Simulation summary

Calculations on hexagonal Eu2CaH6 (P-62m) with r2SCAN+U, with Eu²⁺ and U = 5 eV yield a r2SCAN+U energy of the lowest unoccupied 4f state of 11.4 eV and a r2SCAN+U energy of the highest occupied 4f state of 1.4 eV.